HfCu2Zn5 in Immm by r2SCAN → energy above the convex hull 56 meV atom⁻¹, cohesive energy (E_coh) 2.82 eV atom⁻¹, density of states at the Fermi level 0.27 per eV per atom, unrenormalised electronic heat capacity coefficient 5.12 mJ/(mol K²), mass per unit volume 9.16 g/cc, ΔE_f with SOC -0.134 eV atom⁻¹
PbCuAsO4 in P-1 by r2SCAN → heat capacity at constant volume (50 K) 42.0 J/(mol K), heat capacity at constant volume (100 K) 75.6 J/(mol K), heat capacity at constant volume (200 K) 113.4 J/(mol K), heat capacity at constant volume (298 K) 135.1 J/(mol K), heat capacity at constant volume (600 K) 161.0 J/(mol K), heat capacity at constant volume (1000 K) 169.4 J/(mol K)
Fe₃GeC in C2/c, No. 15 by r2SCAN → energy above the convex hull 206 meV atom⁻¹, cohesive energy (E_coh) 4.95 eV atom⁻¹, density of states at the Fermi level 0.22 per eV per atom, unrenormalised electronic heat capacity coefficient 2.55 mJ/(mol K²), mass per unit volume 7.49 g/cc
Tl2Np2TiSe6 in C2/m by r2SCAN+rVV10 → energy above the convex hull 52 meV atom⁻¹, cohesive energy (E_coh) 4.54 eV atom⁻¹, density of states at the Fermi level 0.09 per eV per atom, unrenormalised electronic heat capacity coefficient 2.2 mJ/(mol K²), mass per unit volume 7.21 g/cc, ΔE_f with SOC -1.237 eV atom⁻¹
NiZr₂Se₆ in C2/m, No. 12 by r2SCAN+rVV10 → energy above the convex hull 144 meV atom⁻¹, cohesive energy (E_coh) 4.70 eV atom⁻¹, density of states at the Fermi level 0.43 per eV per atom, unrenormalised electronic heat capacity coefficient 9.09 mJ/(mol K²), mass per unit volume 5.67 g/cc
Cr₃Fe₂Si₂ in R3m, No. 160 by r2SCAN → energy above the convex hull 134 meV atom⁻¹, cohesive energy (E_coh) 4.23 eV atom⁻¹, density of states at the Fermi level 0.61 per eV per atom, unrenormalised electronic heat capacity coefficient 10.08 mJ/(mol K²), mass per unit volume 6.85 g/cc
CuPuZrS4 in Imma by r2SCAN → energy above the convex hull 53 meV atom⁻¹, cohesive energy (E_coh) 5.08 eV atom⁻¹, density of states at the Fermi level 0.21 per eV per atom, unrenormalised electronic heat capacity coefficient 3.43 mJ/(mol K²), mass per unit volume 5.62 g/cc, ΔE_f with SOC -1.555 eV atom⁻¹
Ca₂AuAl₃ in P6₃/mmc, No. 194 by r2SCAN → energy above the convex hull 10 meV atom⁻¹, cohesive energy (E_coh) 3.61 eV atom⁻¹, density of states at the Fermi level 0.29 per eV per atom, unrenormalised electronic heat capacity coefficient 4.02 mJ/(mol K²), mass per unit volume 4.84 g/cc, ΔE_f with SOC -0.561 eV atom⁻¹
Sc5Si4 in P41212 by r2SCAN, harmonic → r2SCAN vibrational entropy at 298 K 229.5 J/(mol K), ω_max(Γ) (r2SCAN, no LO-TO splitting) 379 cm⁻¹, largest imaginary phonon frequency (r2SCAN, given as negative, 0 if none) 0 cm⁻¹, r2SCAN frequency of the lowest optical mode at Γ (negative values denote imaginary frequencies) 96 cm⁻¹, mean vibrational frequency from the r²SCAN functional 228 cm⁻¹, vibrational zero-point energy at the r²SCAN level 42.5 meV atom⁻¹
Tm₂Cu₂O₅ in Pna2₁, No. 33 by r2SCAN → phonon entropy at 50 K 16.2 J/(mol K), phonon entropy at 100 K 54.9 J/(mol K), phonon entropy at 200 K 134.1 J/(mol K), phonon entropy at 298 K 200.7 J/(mol K), phonon entropy at 600 K 339.3 J/(mol K), phonon entropy at 1000 K 450.0 J/(mol K)
lithium superoxide (LiO₂) in Pbca, No. 61 by r2SCAN → heat capacity at constant volume (50 K) 9.9 J/(mol K), heat capacity at constant volume (100 K) 29.1 J/(mol K), heat capacity at constant volume (200 K) 50.1 J/(mol K), heat capacity at constant volume (298 K) 58.8 J/(mol K), heat capacity at constant volume (600 K) 68.4 J/(mol K), heat capacity at constant volume (1000 K) 72.3 J/(mol K)
Ag3Zn2Al2 in P-1 by r2SCAN → energy above the convex hull 30 meV atom⁻¹, cohesive energy (E_coh) 2.69 eV atom⁻¹, density of states at the Fermi level 0.27 per eV per atom, unrenormalised electronic heat capacity coefficient 4.41 mJ/(mol K²), mass per unit volume 7.57 g/cc